Simulation summary

YRh3Si2 in P6/mmm by HSE06 with spin–orbit coupling -> intrinsic carrier conc. (T = 300 K) 8.4e+21 per cm³, intrinsic carrier conc. (T = 600 K) 8.5e+21 per cm³, intrinsic carrier conc. (T = 900 K) 8.6e+21 per cm³
Ti₂BaSe₅ in P2₁/m by DFT-r2SCAN -> mass density 5.10 g cm⁻³, decomposition energy ΔE_d (compound minus competing phases) 75 meV atom⁻¹, atomization energy per atom 4.52 eV atom⁻¹, density of states at the Fermi level 0.23 per eV per atom
SnZnAg₂Sr in Imm2 by DFT-r2SCAN -> reflectance at 450 nm 63 %, reflectance at 550 nm 69 %, reflectance at 633 nm 65 %, reflectance at 650 nm 65 %
NiPtCoMn in P1̄ by DFT-r2SCAN -> electronic density of states near the Fermi level (within about 0.4 eV) 0.592 states/eV per atom, spin polarisation of the electronic states near the Fermi level -37.60 %, largest on-site spin moment 3.841 μB
SnGa₂Sc₅ in I4/mcm by DFT-r2SCAN -> bulk elastic modulus 76 GPa
Zr2Co2Ag in P4/mbm by DFT-r2SCAN -> Drude plasma energy ħΩ_p 2.88 eV, root-mean-square Fermi velocity 2.77 ×10⁵ m/s, ρλ 17.8 ×10⁻¹⁶ Ω m², min. plasma freq. 2.70 eV, plasma frequency along the direction where it is highest 2.96 eV, resistivity–mean free path product along the best axis 17.0 ×10⁻¹⁶ Ω m²
SnMnAgS₄ in Imma by DFT-r2SCAN -> B/G 2.86, v_l 4.69 km s⁻¹, transverse speed of sound 2.29 km s⁻¹, mean sound speed 2.57 km s⁻¹, Debye temperature 278 K, minimum phonon thermal conductivity 0.68 W m-1 K-1
I4/mmm NbGa3(101) on R-3m RbSmS2(0001) by r2SCAN+rVV10 -> shortest nearest-neighbour distance across the interface 3.41 angstrom, interface dipole barrier 2.23 eV